Au4SiSe4 (I-42m) by r2SCAN+rVV10 => V/N 24 A^3/atom
ordered MgSe₀.₁₂₅Te₀.₈₇₅ (Fmm2, orthorhombic), -0.75% biaxial strain in the (100) plane by hybrid DFT (HSE06) => V/N 32 A^3/atom